Q: What does PBEsol+DMFT give for rutile VO₂?
A: The electronic specific heat coefficient Cel/T is 20.127 mJ/(mol K²).